According to HSE06+SOC, electrons in rhombohedral AgBiSe2 in R-3m has a Seebeck coefficient at 300 K (doping 1e+18 per cm³) of -350 μV/K, a Seebeck coefficient at 300 K (doping 1e+19 per cm³) of -175 μV/K, a Seebeck coefficient at 300 K (doping 1e+20 per cm³) of -71 μV/K and a Seebeck coefficient at 300 K (doping 1e+21 per cm³) of -28 μV/K.

According to HSE06+SOC, mobile electrons in LaLiGe₂ in Pnma has a Seebeck coefficient at 300 K (doping 1e+18 per cm³) of 5 μV/K, a Seebeck coefficient at 300 K (doping 1e+19 per cm³) of 5 μV/K, a Seebeck coefficient at 300 K (doping 1e+20 per cm³) of 5 μV/K and a Seebeck coefficient at 300 K (doping 1e+21 per cm³) of 1 μV/K.